DFT results

compound  space group  functional  result
Ba4Cu2Sb3P  Cm  PET-MAD-S 1.6 (machine-learned potential)  unit-cell volume (20 atoms) 658.6 Å³
FeIr3  Pm-3m  r²SCAN  unit-cell volume (4 atoms) 55.39 Å³
Cd2Zn3S4Se  R3m  PET-OMat-S (machine-learned potential)  unit-cell volume (hexagonal axes) 694.4 Å³; number of atoms in the cell 30
Sc5Sn3  P63/mcm  r²SCAN  unit-cell volume 374.6 Å³; number of atoms in the cell 16; volume per atom 23.41 Å³
D03 copper(I) antimonide  -  r²SCAN  unit-cell volume (16 atoms) 234.9 Å³; volume per atom 14.68 Å³
Ag2POF5  Imm2  r²SCAN  unit-cell volume (Z = 2) 285.6 Å³
Rb2AgCuTe2  P-6m2  r2SCAN50  unit-cell volume 195.9 Å³; number of formula units Z 1; volume per atom 32.65 Å³
aluminium nitride  F-43m  LDA  unit-cell volume (8 atoms) 81.37 Å³
CaMg2  P63/mmc  GGA-PBE  unit-cell volume 339.5 Å³; number of formula units Z 4
Y3ZrN4  Pm-3m  r²SCAN  unit-cell volume 110.9 Å³; number of formula units Z 1
Sc6TaO12  R-3  SevenNet-l3i5 (machine-learned potential)  unit-cell volume (hexagonal axes) 667.5 Å³; number of atoms in the cell 57; volume per atom 11.71 Å³
Ga2Al2Te3Se3  P1  GGA-PBEsol  unit-cell volume 274.0 Å³; number of formula units Z 1
Ir2RhSn4  P1  r²SCAN  unit-cell volume 139.9 Å³; number of atoms in the cell 7; volume per atom 19.99 Å³
LaNiCu2  R-3m  mBEEF  unit-cell volume (hexagonal axes, Z = 3) 215.9 Å³
Cr2SiO6  P42/mnm  r2SCAN+U  unit-cell volume 160.2 Å³; number of atoms in the cell 18; volume per atom 8.900 Å³
Li2MoO3  C2/m  r2SCAN+U  unit-cell volume (24 atoms) 224.4 Å³; volume per atom 9.350 Å³